compound, space group, system, functional, remark, result
AuPt2Cr, "P4/mmm, #123", -, r2SCAN, -, net moment 0.84 μB/atom
Ru2CuAg3, "Amm2, #38", "+1.5% (001) biaxial strain, out-of-plane dimension fixed", r2SCAN, -, net moment 0.67 μB/atom
Zn2CdHgSe4, "Pmm2, #25", -, LDA, -, volume 24.7 Å³/atom
Al2AgBa, "R-3m, #166", -, HISS, -, volume 27.3 Å³/atom
CuSbS2, "Pnma, #62", -, r2SCAN+rVV10, -, "band centre from the valence band top (filled shells, S 3p) -3.72 eV"
Mn4CaP12, "Im-3, #204", -, r2SCAN, -, site moments (Ca) -0.08 μB; site moments (Mn) 1.70 μB; site moments (P) -0.06 μB
BiPb2SbSe5, "Cm, #8", -, PBEsol, -, lowest optical phonon at the zone centre (negative if imaginary) -42.54 cm⁻¹
RuKCs2OF5, "I4mm, #107", -, r2SCAN, -, field gradient Vzz (Cs) -1.33 ×10²¹ V/m²; field gradient's asymmetry (Cs) 0.65; quadrupole coupling size (Cs) 0.110 MHz; highest NQR line (Cs) 0.023 MHz; field gradient Vzz (K) -0.40 ×10²¹ V/m²; field gradient's asymmetry (K) 0.01
In2Sn3Si2, P1, -, r2SCAN, -, volume 28.9 Å³/atom
face-centered cubic Au(111) deposited on tetragonal BaO2(001), -, -, r2SCAN+rVV10, -, shortest distance across 2.72 Å; interface dipole 1.05 eV
AlGeO3, P-31m, at 600 K, r2SCAN, -, lattice thermal conductivity 18 W/(m K); isotopically pure lattice thermal conductivity 18 W/(m K); lattice thermal conductivity in 100 nm grains 9.9 W/(m K); lattice thermal diffusivity 5.6 mm²/s; isochoric heat capacity 3.18 MJ/(m³ K); heat capacity weighted anharmonic linewidth percent of frequency 1.5
(100) InCs3O3 surface, "P2_1/c, #14", -, r2SCAN, -, surface energy 0.18 J/m2
Ca2InMoO6, C2/m, -, HSE06, -, sizes of the largest moments within atomic spheres (Mo) 0.51 μB
K3Fe2H9, P63/mmc, -, r2SCAN, -, calculated least direct gap 0.89 eV
Ba6Si2O, "P2_1/c, #14", -, r2SCAN, -, field gradient Vzz (Si) 1.12 ×10²¹ V/m²; field gradient's asymmetry (Si) 0.68; field gradient Vzz (O) 1.17 ×10²¹ V/m²; field gradient's asymmetry (O) 0.34; quadrupole coupling size (O) 0.724 MHz; highest NQR line (O) 0.213 MHz
AlScAg2O4, "P2/m, #10", "m/n superlattice, m = 1, n = 1", HSE06, -, energy of formation -2.17 eV/atom
C4H5NO4Se, "P-1, #2", +0.8% strain applied along the [010] axis, rVV10, -, lattice constant a 6.555 Å; lattice constant b 7.529 Å; lattice constant c 7.541 Å; density 2.210 g/cm³; mean distance to the nearest neighbour 1.253 Å; shortest distance from O to its first shell of neighbours 1.248 Å
Ca3RuO6, P21/c, at 300 K, r2SCAN, -, median free path (heat carriers) 22 nm; median speed (heat carriers) 3.3 km/s; median lifetime (heat carriers) 5.0 ps
TlNi(SO4)2, C2/m, -, r2SCAN+U, -, states at Fermi level with spin-orbit coupling 0.08 per eV per atom
non-crystalline (SnO2)0.548(In2O3)0.143(GeO2)0.262(Al2O3)0.048, -, -, r2SCAN+rVV10, a learned potential made the glass, harmonic heat capacity (100 K) 0.168 J/(g K); harmonic heat capacity (150 K) 0.251 J/(g K); harmonic heat capacity (200 K) 0.316 J/(g K); harmonic heat capacity (250 K) 0.366 J/(g K); harmonic heat capacity (300 K) 0.404 J/(g K); harmonic heat capacity (400 K) 0.453 J/(g K)
AgPd2Ca3, "P4/mmm, #123", -, r2SCAN, -, width of hyperbolic range 0.00 eV; mean interband ε2 from 800 to 2500 nm 33
titanite-type AlCaSiO4F, -, -, r2SCAN, -, elastic constant (C11) 250 GPa; elastic constant (C12) 84.1 GPa; elastic constant (C13) 71.8 GPa; elastic constant (C22) 355 GPa; elastic constant (C23) 82.2 GPa; elastic constant (C33) 230 GPa
Ru2NbTi, "P4/mmm, #123", -, AM05, -, volume 14.8 Å³/atom
Eu2MgH6, P-3m1, -, r2SCAN, -, calculated least direct gap 0.71 eV
SiTeSe, "C2/m, #12", -, r2SCAN+rVV10, -, interband ε2 (0.5 eV) 1.1; interband ε2 (0.75 eV) 0.68; interband ε2 (1 eV) 0.63; interband ε2 (1.25 eV) 1.6; interband ε2 (1.5 eV) 4.0; interband ε2 (2 eV) 2.4
Zr3Ni8Pt, R3m, -, r2SCAN, -, states at the Fermi level per eV per atom of its element (Zr 4d) 0.54; states at the Fermi level per eV per atom of its element (Ni 3d) 0.64; states at the Fermi level per eV per atom of its element (Pt 5d) 0.17
Al2NbVO8, Pmma, +2.4% biaxial strain in the (001) plane, PET-MAD-S 1.6 (machine-learned potential), -, volume 11.6 Å³/atom
rhombohedral AlBiO3, "R3c, #161", -, "the study of doping limits (r2SCAN, against HSE06's band edges)", -, p-type doping limit above the valence-band top 1.01 eV; n-type doping limit below the conduction-band bottom 1.17 eV
"crystalline Ir3Rh gate on amorphous Al2O3, interfacial oxygen 4.5 nm⁻²", -, -, r2SCAN with HSE06 band edges, a learned potential made the glass; doubtful, hole barrier 2.441 eV
rutile TiO2, -, "O vacancy migration, q=+2", r2SCAN, "In 72 sites r2SCAN's value is 1.66 eV, so it may not be converged with the cell's size; not checked against measurements", "migration barrier (one hop, over the third shortest distance, 2.95 Å) 1.88 eV"
spinel Sn3N4, "Fd-3m, #227", "interstitial H (H_i), growth conditions giving the lowest defect formation energy", r2SCAN with HSE06 band edges, -, formation energy with Fermi level at valence band top (charge +1) -0.50 eV; formation energy with Fermi level at valence band top (charge 0) 1.13 eV
non-crystalline Ag11Se60S29, -, -, r2SCAN+rVV10, a learned potential made the glass, density 4.248 g/cm³; Young's modulus 16.498 GPa; mean coordination 2.506; mean bond length 2.406 Å; formation energy 0.102 eV/atom